Calculated properties

Task: estimate the PBEsol result for Ge substituting for In (next to 4 P) in In2Al3P4As [R3m] (1 in 8).
Answer: ΔE_sub 1.0 eV